With r²SCAN, we obtain for SrGa2Bi2 in P63/mmc a magnetic moment of 0.00 μB/formula unit.
With RPBE, we obtain for TiVMo2O8 in P-1 (remark: another spin order may be lower) a magnetic moment of 0.93 μB/formula unit.
Calculations on Li2HfO3 in C2/c with r²SCAN yield a magnetic moment per formula unit of 0.00 μB.
Calculations on TlPd3O4 in Fm-3m with r²SCAN+rVV10 yield a total magnetic moment per formula unit of 0.00 μB.
With HSE06, we obtain for SbFeO3 in R3m a magnetic moment of 0.00 μB/formula unit.
Calculations on FeTe in Fm-3m with MS2 (remark: not the ground state) yield a total magnetic moment of 2.86 μB/formula unit.
Calculations on ZrMn2Ga5 in I4/mmm with r²SCAN yield a net moment of 6.14 μB/formula unit.
Calculations on AgAlSnS4 in I-4 with r²SCANh yield a net moment of 0.00 μB/formula unit.
With r²SCAN, we obtain for Cu3Al2Te5 in Cmc21 a magnetic moment per formula unit of 0.00 μB.
Calculations on pyrophanite (MnTiO3) with r²SCAN+U yield a magnetic moment of 0.00 μB/formula unit.
With r²SCAN+U, we obtain for Ra4YMn3O12 in R-3m a magnetic moment of 8.01 μB per formula unit.
With HSE12s, we obtain for tetragonal Heusler FeRh2Sb a total spin moment of 3.74 μB/formula unit.